DFT results

With r2SCAN meta-GGA, we obtain for orthorhombic In$_4$AuBa (Cmcm, orthorhombic) an Au–In nearest-neighbor distance of 2.77 angstrom, a shortest In–In bond length of 3.02 angstrom and a Ba–In nearest-neighbor distance of 3.37 angstrom.

Calculations on monoclinic TaCuBaSe$_4$ (P2$_1$/m, monoclinic) with r2SCAN+rVV10 yield an electron effective mass for density of states calculations of 2.8 m₀, an effective density of states at the conduction band edge at 300 K of 1.2e+20 cm⁻³, a gap to the next-higher conduction band of 0.01 eV, a m$_h$ of 0.97 m₀, a hole DOS mass m$_{dh}$ of 1.3 m₀ and a VB effective density of states at 300 K of 3.8e+19 cm⁻³.

With r2SCAN meta-GGA, we obtain for orthorhombic Rh$_2$SrGe (Cmcm, orthorhombic) a K$_0$ of 112 GPa.

With r2SCAN meta-GGA, we obtain for orthorhombic Al$_2$NiTi (Cmcm, orthorhombic) a formation enthalpy of -0.56 eV per atom.